Computed values

MACE-MPA-0 (machine-learned potential) gives LiZrPdIn (P-43m) a volume of the conventional unit cell (16 atoms) of 285.3 Å³. PET-MAD-S 1.6 (machine-learned potential) gives MgZnF4 (P-421m) a cell volume V (12 atoms) of 134.1 Å³. PBEsol+D3(BJ) gives Cs2Ca2AsBi (P4mm, No. 99) a unit cell volume of 223.9 Å³ and a number of atoms in the cell of 6. PET-OMat-S (machine-learned potential) predicts that CdGa2Se2 (R-3m) has a volume of the conventional unit cell (hexagonal axes, 15 atoms) of 441.6 Å³. PBEsol gives lanthanum cerium nickel oxide (LaCeNi2O6) (R32, No. 155) a unit cell volume (hexagonal axes) of 325.6 Å³ and a number of formula units Z of 3. PBE predicts that Hf4ReCu3 (I41/amd) has a cell volume (32 atoms) of 553.0 Å³ and a volume per atom of 17.28 Å³. HSE06 predicts that HgSb2 (P-3m1) has a unit cell volume of 89.39 Å³, a number of atoms in the cell of 3 and a volume per atom of 29.80 Å³. PBEsol gives zirconium tungsten germanide (ZrWGe) (Pnma, No. 62) a cell volume V of 205.4 Å³ and a number of atoms in the cell of 12. r2SCAN gives AlTiIn2Sb2P2 (P1, No. 1) a conventional cell volume (Z = 1) of 222.0 Å³. r2SCAN+rVV10 gives CaLuPt (Cmcm) a cell volume of 329.9 Å³ and a number of atoms in the cell of 12. PET-MAD-S 1.6 (machine-learned potential) gives CsSrBr2Cl (Pm) a volume of the conventional unit cell (Z = 1) of 202.6 Å³. r2SCAN+rVV10 predicts that the Ru-Ni compound RuNi5 (Pmmn, No. 59) has a unit cell volume (12 atoms) of 133.5 Å³. r2SCAN gives the Cu-Au compound Cu3Au7 (C2/m, No. 12) a volume of the conventional unit cell (20 atoms) of 316.6 Å³. PBE0 gives SnHf2C MAX phase (P63/mmc, No. 194) a conventional cell volume (8 atoms) of 138.2 Å³. WC predicts that cadmium mercury telluride (Cd2HgTe3) (I-4m2, No. 119) has a unit cell volume of 407.2 Å³, a number of atoms in the cell of 12 and a volume per atom of 33.93 Å³. PBE gives potassium lutetium sulfide (KLuS2) (R-3m, No. 166) a unit cell volume (hexagonal axes, 12 atoms) of 300.7 Å³. SevenNet-l3i5 (machine-learned potential) gives TiSiTaC3 (Imm2, No. 44) a cell volume V (12 atoms) of 122.6 Å³ and a volume per atom of 10.22 Å³. r2SCAN predicts that Pb2C (Fm-3m) has a volume of the conventional unit cell of 281.9 Å³ and a number of formula units Z of 4. r2SCAN predicts that the Ba-Ga compound Ba2Ga (I4/mmm, No. 139) has a volume of the unit cell (Z = 2) of 263.9 Å³ and a volume per atom of 43.99 Å³. r2SCAN0 predicts that indium chloride (InCl3) (C2/m, No. 12) has a volume of the conventional unit cell (16 atoms) of 447.2 Å³ and a volume per atom of 27.95 Å³. EAM (force field) predicts that FeCoPd2 (Pmmm) has a unit-cell volume of 52.98 Å³ and a number of formula units Z of 1. r2SCAN predicts that the Zr-Rh-Pd compound Zr4RhPd (P4/mmm, No. 123) has a conventional cell volume of 118.0 Å³ and a number of atoms in the cell of 6. r2SCAN+rVV10 gives bismuth platinum telluride (BiPt2Te3) (P-3m1, No. 164) a conventional cell volume of 304.4 Å³, a number of atoms in the cell of 12 and a volume per atom of 25.37 Å³. r2SCAN predicts that lanthanum silver aluminum oxide (LaAg13Al12O26) (P-1, No. 2) has a cell volume (Z = 1) of 598.5 Å³.